{"compound": "D03 GaV3", "method": "HSE", "calculated least direct gap [eV]": 0.79}
{"compound": "Sr2B2O5", "space_group": "P21/c", "method": "r²SCANh", "net magnetic moment [μB per atom]": 0.00}
{"compound": "LiBaCu2P2 (lithium barium copper phosphide)", "space_group": "P-3m1", "method": "r²SCAN", "field gradient's asymmetry (Cu)": 0.00, "quadrupole coupling size (Cu) [MHz]": 11.2, "highest NQR line (Cu) [MHz]": 5.59, "field gradient Vzz (P) [×10²¹ V/m²]": -0.63, "field gradient's asymmetry (P)": 0.00}
{"compound": "InBAsSb", "space_group": "P4/mmm", "method": "GGA-PBEsol", "remark": "without LO-TO splitting", "highest zone-center phonon frequency [cm⁻¹]": 224}
{"compound": "RbLaSe4 (rubidium lanthanum selenide)", "space_group": "P4/nbm", "method": "r²SCAN+rVV10", "net magnetic moment [μB per atom]": 0.00}
{"compound": "Sr4PdO6 (strontium palladium oxide)", "space_group": "R-3c", "system": "at 300 K", "method": "r²SCAN", "frequency below which heat is carried in 100 nm grains (50%) [cm-1]": 80, "frequency below which heat is carried in 100 nm grains (90%) [cm-1]": 219}
{"compound": "RbPbGaSe3 (rubidium lead gallium selenide)", "space_group": "Cmcm", "method": "r²SCAN+rVV10", "band centre from the valence band top (filled shells, Ga 4s) [eV]": -7.29, "electrons per atom (filled shells, Ga 4p)": 1.7, "electrons per atom (filled shells, Se 4p)": 4.7, "band centre from the valence band top (filled shells, Se 4p) [eV]": -2.38}
{"compound": "ThCr2Si2-type Co2TlSe2", "method": "r²SCAN", "hole mass (in the ab plane) [m_e]": 1.0, "hole mass (along c) [m_e]": 3.6}
{"compound": "La6SbAs5", "space_group": "C2/m", "method": "r²SCAN+rVV10", "band centre from the Fermi level (filled shells, Sb 5p) [eV]": -1.46, "electrons per atom (filled shells, As 4s)": 1.6, "band centre from the Fermi level (filled shells, As 4s) [eV]": -9.60, "electrons per atom (filled shells, As 4p)": 3.9, "band centre from the Fermi level (filled shells, As 4p) [eV]": -1.65}
{"compound": "film of delafossite PtCoO2(01-12) on trigonal hafnium ditelluride (0001)", "method": "r²SCAN+rVV10", "work of separation [J/m²]": 0.56, "shortest distance across [Å]": 2.76, "contact potential [eV]": 0.09}
{"compound": "Zr2La2O7 pyrochlore", "system": "cerium atom occupying a lanthanum lattice site", "method": "r²SCAN with HSE06 band edges", "unpaired electrons (charge +1)": 0.00, "unpaired electrons (charge 0)": 1, "unpaired electrons (charge -2)": 1, "unpaired electrons (charge -3)": 2}
{"compound": "Na3Ba2NpSe6 (sodium barium neptunium selenide)", "space_group": "C2/m", "method": "HSE", "calculated band gap [eV]": 1.00}
{"compound": "InNbO3", "space_group": "Pbca", "method": "r²SCAN", "density [g/cm³]": 5.60, "energy above competing phases [meV/atom]": 23, "cohesive energy [eV/atom]": 5.80}
{"compound": "Sr2ZnPBi", "space_group": "Cmc21", "system": "at 4 GPa", "method": "r²SCAN", "remark": "doubtful: the gap is so narrow that the bands may be crossed or inverted", "calculated band gap [eV]": 0.13}
{"compound": "intermetallic TaNb14Rh", "space_group": "P4/mmm", "system": "neutral vacant niobium site (site 4 of 5), 32-atom cell", "method": "r²SCAN", "density of states within about 0.4 eV of the Fermi level [states/eV per atom]": 1.004}
{"compound": "CaIr4P3", "space_group": "P4/mmm", "method": "r²SCAN", "states at Fermi level with spin-orbit coupling [per eV per atom]": 0.22, "cohesive energy with spin-orbit coupling [eV/atom]": 5.45}
{"compound": "Cu2NiGeAs3", "space_group": "P-1", "system": "no spin", "method": "r²SCAN+rVV10", "volume [Å³ per atom]": 16.0}
{"compound": "YRu2Ge2", "space_group": "I4/mmm", "method": "r²SCAN", "highest phonon energy [meV]": 37}
{"compound": "NaSnP", "space_group": "P63mc", "method": "r²SCAN+rVV10", "mean phonon frequency (Na) [cm-1]": 134, "mean phonon frequency (Sn) [cm-1]": 110, "mean phonon frequency (P) [cm-1]": 254}
{"compound": "GdAcV2O8 (gadolinium actinium vanadium oxide)", "space_group": "I-4m2", "method": "r²SCAN", "net magnetic moment [μB per atom]": 0.58}
{"compound": "intermetallic Ca3Pd4", "space_group": "R-3", "method": "r²SCAN", "resistivity times mean free path along worst axis [×10⁻¹⁶ Ω m²]": 21.0}
{"compound": "Ni3AgSn2Sb (nickel silver tin antimonide)", "space_group": "Cm", "system": "+3% biaxial strain in the (100) plane, other dimensions held", "method": "r²SCAN+rVV10", "density of states within about 0.2 eV of the Fermi level [states/eV per atom]": 0.439, "energy relative to the unstrained cell [meV/atom]": 23.18, "mean in-plane stress, positive in tension [GPa]": 6.686}
{"compound": "Mg2BaSi2O7", "space_group": "C2/c", "method": "r²SCAN", "rms displacement at 298 K (Si, a) [Å]": 0.077, "rms displacement at 298 K (Si, b) [Å]": 0.071, "rms displacement at 298 K (Si, c) [Å]": 0.075, "rms displacement at 298 K (O, a) [Å]": 0.108, "rms displacement at 298 K (O, b) [Å]": 0.096, "rms displacement at 298 K (O, c) [Å]": 0.100}
{"compound": "K2Cu2MnCl6 (potassium copper manganese chloride)", "space_group": "C2/m", "method": "r²SCAN+U+rVV10", "largest spin moment within a sphere [μB]": 4.47}